{"compound": "Cu2MgSnTe4", "space_group": "I-42m", "method": "r²SCAN+rVV10 with HSE06 band edges", "p-type doping limit above the VBM [eV]": -0.01, "n-type pinning energy below the conduction band minimum [eV]": 0.48}
{"compound": "amorphous Si65Ta35 oxynitride with 11% N", "method": "a learned potential", "density ρ [g/cm3]": 4.081, "atomic density (N) [atoms/nm³]": 65.958, "⟨CN_cation⟩": 4.381}
{"compound": "Na2Tm2B2TeO10", "space_group": "P21/c", "method": "r²SCAN", "electron polaron coupling constant α": 2.69, "polaronic binding energy of a conduction electron [meV]": 173, "polaronic electron mass [m_e]": 1.2, "dimensionless Fröhlich hole–phonon coupling constant": 11.9, "effective longitudinal optical phonon frequency [meV]": 62}
{"compound": "monoclinic Tl2MnCl4", "space_group": "P21/m, no. 11", "method": "r²SCAN+U+rVV10", "energy above the convex hull [meV atom⁻¹]": 57, "density ρ [g/cm3]": 5.00, "formation energy with SOC [eV/atom]": -1.278}
{"compound": "hexagonal Ti3Se4", "space_group": "P63/m, no. 176", "system": "(10-10) slab", "method": "r²SCAN", "γ_surf [J/m2]": 0.6}
{"compound": "InGa2AlO6", "space_group": "C2/c", "system": "(100) surface, ending in Ga over O", "method": "r²SCAN", "γ_surf [J/m2]": 1.2}
{"compound": "orthorhombic Sr4MgLa", "space_group": "Amm2, no. 38", "method": "r²SCAN", "cell volume per atom [Å³/atom]": 46}
{"compound": "FeNi3B2", "space_group": "Fmm2", "method": "r²SCAN", "⟨q_Bader⟩(Fe) [e]": 0.57, "⟨q_Bader⟩(Ni) [e]": 0.04, "⟨q_Bader⟩(B) [e]": -0.34}
{"compound": "cotunnite-type SrH2", "space_group": "Pnma", "method": "HSE", "clamped-ion dielectric permittivity ε(∞)": 3.77, "refraction index": 1.94, "linear birefringence": 0.034, "optical reflectivity at photon energies below E_g": 0.102, "electronic polarisability [Å³ per formula unit]": 5.10}
{"compound": "monoclinic C14H10F6N6", "space_group": "C2/c, no. 15", "method": "HSE", "theoretical direct band gap [eV]": 4.20, "theoretical band gap in the presence of spin-orbit coupling [eV]": 4.20}
{"compound": "rhombohedral WTi2Si2C5", "space_group": "R3m, no. 160", "system": "neutral Si vacancy (site 1 of 2), 40-atom cell", "method": "HSE", "remark": "doubtful: the average over energy may be far from the value at the Fermi level itself, and can even change the other way", "electronic density of states near the Fermi level (within about 0.4 eV) [states/eV per atom]": 0.146}
{"compound": "orthorhombic TiNbMo", "space_group": "Fmm2, no. 42", "method": "r²SCAN", "enthalpy of formation [eV/atom]": 0.0}